Ba8PdPt4 (space group Cm) was studied in DFT (r2SCAN), where its Fermi-level density of states g(E_F) in the presence of SOC equals 0.53 per eV per atom. Chevrel-type NpMo6Se8 was studied in DFT (r2SCAN), where its Fermi-level density of states g(E_F) in the presence of SOC equals 0.51 per eV per atom.